According to HISS, orthorhombic Be4SeTe3 (space group #38) (+2% isotropic strain within the (010) plane) has a calculated smallest direct gap of 2.716 eV, an energy relative to the unstrained cell of 6.055 meV/atom and a mean in-plane stress, positive in tension of 2.170 GPa.
According to GW (G₀W₀@PBEsol), InAl3P4 (space group R3m) has a calculated smallest direct gap of 2.740 eV.